Simulation summary

Within r2SCAN, AgBiSn$_2$S$_4$ (P2/m) is found to have an E_above_hull of 86 meV atom⁻¹, a cohesive energy (E$_{coh}$) of 3.26 eV atom⁻¹, a Fermi-level density of states of 0.06 per eV per atom, an unrenormalised electronic heat capacity coefficient of 1.20 mJ/(mol K²), a density of 6.07 g cm⁻³ and a formation energy per atom including spin-orbit coupling of -0.291 eV atom⁻¹.
In the lab, YNi4Al (Haucke compound, P6/mmm) shows a Sommerfeld coefficient of 11.82 mJ/(mol K²) (polycrystal, low-temperature calorimetry). YNi4Al (Cmmm) was studied in PBEsol+DMFT, where its electronic specific heat coefficient equals 8.844 mJ/(mol K²).
La$_5$In$_2$Ga (Pbam) was studied in r2SCAN, where its E_above_hull equals 13 meV atom⁻¹, its cohesive energy (E$_{coh}$) equals 3.95 eV atom⁻¹, its Fermi-level density of states equals 0.67 per eV per atom, its unrenormalised electronic heat capacity coefficient equals 12.72 mJ/(mol K²) and its density equals 6.48 g cm⁻³.
Within r2SCAN+rVV10, melt-quenched amorphous Si–Al–O–N (31.7 at.% Si, 4.7 at.% Al, 49.6 at.% O and 14 at.% N) (remark: a learned potential made the glass) is found to have a lattice vibrational entropy at 300 K of 1.55 k_B per atom and a zero point energy E$_{ZP}$ of 105 meV atom⁻¹.
Within r2SCAN+rVV10, Sc$_4$Te$_4$Se (C2/m) is found to have an E_above_hull of 33 meV atom⁻¹, a cohesive energy (E$_{coh}$) of 4.81 eV atom⁻¹, a Fermi-level density of states of 0.44 per eV per atom, an unrenormalised electronic heat capacity coefficient of 9.36 mJ/(mol K²), a density of 5.46 g cm⁻³ and a formation energy per atom including spin-orbit coupling of -1.513 eV atom⁻¹.
Within r2SCAN, SrCu$_2$Sn (R$\bar{3}$m) is found to have an E_above_hull of 118 meV atom⁻¹, a cohesive energy (E$_{coh}$) of 3.49 eV atom⁻¹, a Fermi-level density of states of 0.27 per eV per atom, an unrenormalised electronic heat capacity coefficient of 2.52 mJ/(mol K²), a density of 6.06 g cm⁻³ and a formation energy per atom including spin-orbit coupling of -0.279 eV atom⁻¹.
BaCaNb2B8 (Immm) was studied in PBEsol+DMFT, where its electronic specific heat coefficient equals 10.74 mJ/(mol K²).
Ta4ZnSi (P4/mcc) was studied in r2SCAN, where its E_above_hull equals 30 meV atom⁻¹, its cohesive energy (E$_{coh}$) equals 6.67 eV atom⁻¹, its Fermi-level density of states equals 0.56 per eV per atom, its unrenormalised electronic heat capacity coefficient equals 7.92 mJ/(mol K²), its density equals 13.94 g cm⁻³ and its formation energy per atom including spin-orbit coupling equals -0.348 eV atom⁻¹.
Within PET-OMAD-S (machine-learned potential), InBiTe2 (R3m) is found to have a softest optical mode frequency at q = 0 (negative if unstable) of 48.77 cm⁻¹, a directionally averaged linear coefficient of thermal expansion (CTE) at 300 K of 18.21 ×10⁻⁶ K⁻¹, a Grüneisen constant γ at 300 K of 1.205, a molar heat capacity at constant pressure and 300 K of 100.68 J/(mol K) and a standard entropy at 298.15 K of 218.76 J/(mol K).
La$_3$Al$_2$Sn$_3$ (Cmcm) was studied in r2SCAN, where its E_above_hull equals 43 meV atom⁻¹, its cohesive energy (E$_{coh}$) equals 4.30 eV atom⁻¹, its Fermi-level density of states equals 0.47 per eV per atom, its unrenormalised electronic heat capacity coefficient equals 8.96 mJ/(mol K²), its density equals 6.21 g cm⁻³ and its formation energy per atom including spin-orbit coupling equals -0.704 eV atom⁻¹.
Within r2SCAN, CaNiCu (Cm) is found to have an E_above_hull of 38 meV atom⁻¹, a cohesive energy (E$_{coh}$) of 3.62 eV atom⁻¹, a Fermi-level density of states of 0.49 per eV per atom, an unrenormalised electronic heat capacity coefficient of 3.45 mJ/(mol K²) and a density of 5.29 g cm⁻³.
Within r2SCAN, NaMgBO3 (C2/c) is found to have a C$_V$ at 50 K of 10.8 J/(mol K), a C$_V$ at 100 K of 41.4 J/(mol K), a C$_V$ at 200 K of 81.0 J/(mol K), a C$_V$ at 298 K of 101.4 J/(mol K), a C$_V$ at 600 K of 129.6 J/(mol K) and a C$_V$ at 1000 K of 141.0 J/(mol K).
CdBe$_4$Te$_5$ (I$\bar{4}$m2) was studied in r2SCAN+rVV10, harmonic, where its E$_{ZPE}$ (r2SCAN) equals 44.6 meV atom⁻¹ and its harmonic vibrational entropy at 298 K from r2SCAN equals 308 J/(mol K).
Within r2SCAN, VNiPt (Pmmm) is found to have an E_above_hull of 39 meV atom⁻¹, a cohesive energy (E$_{coh}$) of 5.44 eV atom⁻¹, a Fermi-level density of states of 0.75 per eV per atom, an unrenormalised electronic heat capacity coefficient of 5.28 mJ/(mol K²), a density of 13.12 g cm⁻³ and a formation energy per atom including spin-orbit coupling of -0.437 eV atom⁻¹.
Hf$_2$ZrIrAu$_2$Al$_3$ (Amm2) was studied in r2SCAN, where its E_above_hull equals 0.0 meV atom⁻¹, its cohesive energy (E$_{coh}$) equals 5.63 eV atom⁻¹, its Fermi-level density of states equals 0.43 per eV per atom, its unrenormalised electronic heat capacity coefficient equals 9.00 mJ/(mol K²), its density equals 11.51 g cm⁻³ and its formation energy per atom including spin-orbit coupling equals -0.865 eV atom⁻¹.
Ca$_2$AlSbO$_6$ (P2$_1$/c) was studied in r2SCAN, harmonic, where its r2SCAN ratio of the top to the bottom of the first phonon gap (1 if gapless) equals 1.07, its E$_{ZPE}$ (r2SCAN) equals 70.2 meV atom⁻¹, its harmonic vibrational entropy at 298 K from r2SCAN equals 170 J/(mol K) and its volumetric lattice heat capacity C$_V$/V at 298 K from r2SCAN harmonic phonons equals 2.82 MJ/(m³·K).
Cu$_2$ZnGeTe$_3$S (Cm) was studied in HSE06, harmonic, at constant volume, where its heat capacity at 298 K in the harmonic approximation (HSE06) equals 189.6 J/(mol K).
Within r2SCAN+rVV10, WMoTe$_4$ (P$\bar{6}$m2) is found to have a C$_V$ at 50 K of 49.2 J/(mol K), a C$_V$ at 100 K of 100.8 J/(mol K), a C$_V$ at 200 K of 133.8 J/(mol K), a C$_V$ at 298 K of 142.2 J/(mol K), a C$_V$ at 600 K of 147.6 J/(mol K) and a C$_V$ at 1000 K of 148.8 J/(mol K).
SrMnCoAs$_2$ (I$\bar{4}$m2) was studied in r2SCAN, where its E_above_hull equals 47 meV atom⁻¹, its cohesive energy (E$_{coh}$) equals 3.82 eV atom⁻¹, its Fermi-level density of states equals 0.13 per eV per atom, its unrenormalised electronic heat capacity coefficient equals 1.55 mJ/(mol K²) and its density equals 5.72 g cm⁻³.
amorphous Ge22S78 was studied in r2SCAN+rVV10 (remark: a learned potential made the glass), where its lattice vibrational entropy at 300 K equals 3.74 k_B per atom and its zero point energy E$_{ZP}$ equals 43.5 meV atom⁻¹.
TaHfV$_2$N$_4$ (Pmm2) was studied in PBEsol+DMFT, where its electronic specific heat coefficient equals 14.320 mJ/(mol K²).
Within r2SCAN, Ni$_6$InTe$_2$ (I4mm) is found to have an E_above_hull of 38 meV atom⁻¹, a cohesive energy (E$_{coh}$) of 3.99 eV atom⁻¹, a Fermi-level density of states of 0.53 per eV per atom, an unrenormalised electronic heat capacity coefficient of 11.25 mJ/(mol K²), a density of 8.81 g cm⁻³ and a formation energy per atom including spin-orbit coupling of -0.109 eV atom⁻¹.
Within r2SCAN, LuCN$_2$F (Cmcm) is found to have a softest optical mode frequency at q = 0 (negative if unstable) of 98.62 cm⁻¹, a directionally averaged linear coefficient of thermal expansion (CTE) at 300 K of 11.33 ×10⁻⁶ K⁻¹, a Grüneisen constant γ at 300 K of 1.270, a molar heat capacity at constant pressure and 300 K of 88.45 J/(mol K) and a standard entropy at 298.15 K of 93.20 J/(mol K).
Sr2Mg12In7 (P-3) was studied in r2SCAN, where its E_above_hull equals 29 meV atom⁻¹, its cohesive energy (E$_{coh}$) equals 2.16 eV atom⁻¹, its Fermi-level density of states equals 0.48 per eV per atom, its unrenormalised electronic heat capacity coefficient equals 23.7 mJ/(mol K²) and its density equals 3.88 g cm⁻³.
K3CeU3Te8 (R-3m) was studied in r2SCAN+rVV10, where its cohesive energy (E$_{coh}$) equals 4.31 eV atom⁻¹, its Fermi-level density of states equals 0.24 per eV per atom, its unrenormalised electronic heat capacity coefficient equals 8.5 mJ/(mol K²) and its density equals 5.70 g cm⁻³.
La$_3$Rh$_4$Al$_7$ (C2/m) was studied in r2SCAN, where its E_above_hull equals 86 meV atom⁻¹, its cohesive energy (E$_{coh}$) equals 4.99 eV atom⁻¹, its Fermi-level density of states equals 0.51 per eV per atom, its unrenormalised electronic heat capacity coefficient equals 16.9 mJ/(mol K²) and its density equals 6.30 g cm⁻³.
IrAu5Zn6 (C2/m) was studied in r2SCAN, where its E_above_hull equals 23 meV atom⁻¹, its cohesive energy (E$_{coh}$) equals 2.97 eV atom⁻¹, its Fermi-level density of states equals 0.27 per eV per atom, its unrenormalised electronic heat capacity coefficient equals 7.6 mJ/(mol K²), its density equals 14.21 g cm⁻³ and its formation energy per atom including spin-orbit coupling equals -0.218 eV atom⁻¹.
FeCo$_{10}$Ni (Pmm2) was studied in PBEsol+DMFT, where its electronic specific heat coefficient equals 163.6 mJ/(mol K²).
Within r2SCAN, CaAu$_4$Zn (Cmcm) is found to have an E_above_hull of 73 meV atom⁻¹, a cohesive energy (E$_{coh}$) of 3.32 eV atom⁻¹, a Fermi-level density of states of 0.35 per eV per atom, an unrenormalised electronic heat capacity coefficient of 4.92 mJ/(mol K²), a density of 12.79 g cm⁻³ and a formation energy per atom including spin-orbit coupling of -0.443 eV atom⁻¹.
Within r2SCAN, MgPt$_2$ (I4$_1$/amd) is found to have an E_above_hull of 0.0 meV atom⁻¹, a cohesive energy (E$_{coh}$) of 5.08 eV atom⁻¹, a Fermi-level density of states of 0.37 per eV per atom, an unrenormalised electronic heat capacity coefficient of 2.58 mJ/(mol K²), a density of 14.93 g cm⁻³ and a formation energy per atom including spin-orbit coupling of -0.688 eV atom⁻¹.
Nb$_4$Ni (Fmmm) was studied in r2SCAN, where its E_above_hull equals 59 meV atom⁻¹, its cohesive energy (E$_{coh}$) equals 6.12 eV atom⁻¹, its Fermi-level density of states equals 0.96 per eV per atom, its unrenormalised electronic heat capacity coefficient equals 11.25 mJ/(mol K²) and its density equals 8.68 g cm⁻³.
Within PBEsol+DMFT, TaW$_5$Ti$_2$ (I4/mmm) is found to have an electronic specific heat coefficient of 21.632 mJ/(mol K²).